| compound | space group | functional | magnetic moment per formula unit [μB] |
|---|---|---|---|
| SrMnO2 | Cmcm | r²SCAN+rVV10 | 0.00 |